DFT results

PBEsol predicts that Cr₂Fe₅Pd₃ (P2/m, #10) (remark: doubtful) has a volume of the unit cell (10 atoms) of 122.6 Å³.
rev-vdW-DF2 predicts that Mo₄Se₅Te₃ (P3m1, #156) has a volume of the unit cell of 266.6 Å³, a number of formula units Z of 1 and a volume per atom of 22.22 Å³.
r²SCAN gives Zr6Cr3Ir2Pd (Cmmm) a volume of the unit cell (24 atoms) of 425.2 Å³.
r²SCAN+D3(BJ) gives SnSTe (P3m1) a volume of the unit cell of 164.4 Å³ and a number of atoms in the cell of 6.
r²SCAN predicts that Mn₂Ni₃P₃ (I4/mmm, #139) has a volume of the unit cell (Z = 4) of 414.4 Å³ and a volume per atom of 12.95 Å³.
r²SCAN gives Cu₂Se₅Sr₂Ti (C2/m, #12) a volume of the unit cell of 458.7 Å³ and a number of atoms in the cell of 20.
r²SCAN+D4 gives HfPo₂ (Immm, #71) a volume of the unit cell (12 atoms) of 352.1 Å³.
MACE-MPA-0 (machine-learned potential) predicts that NaLaPb2O6 (P4/mmm) has a volume of the unit cell of 153.3 Å³ and a number of atoms in the cell of 10.
PBEsol gives HfPt3Pd4 (Immm) a volume of the unit cell of 243.5 Å³, a number of atoms in the cell of 16 and a volume per atom of 15.22 Å³.
r²SCAN gives Hg₂S₄SnZn (I4̄2m, #121) a volume of the unit cell (16 atoms) of 412.0 Å³.
PET-OMAD-S (machine-learned potential) predicts that bcc Sb has a volume of the unit cell (2 atoms) of 51.88 Å³ and a volume per atom of 25.94 Å³.
PBE predicts that AlCaF₆Li (P3̄1c, #163) has a volume of the unit cell (18 atoms) of 218.1 Å³.
PBEsol predicts that rutile O₂W (P4₂/mnm, #136) has a volume of the unit cell of 65.63 Å³ and a number of atoms in the cell of 6.
SevenNet-0 (machine-learned potential) predicts that InAlPSb (P3m1) has a volume of the unit cell of 109.7 Å³, a number of formula units Z of 1 and a volume per atom of 27.43 Å³.
PBE gives Br₄CsK₃ (Pm3̄m, #221) a volume of the unit cell of 331.8 Å³, a number of formula units Z of 1 and a volume per atom of 41.47 Å³.
r²SCAN predicts that CoMn₂Pd (Fm3̄m, #225) has a volume of the unit cell of 215.4 Å³, a number of formula units Z of 4 and a volume per atom of 13.46 Å³.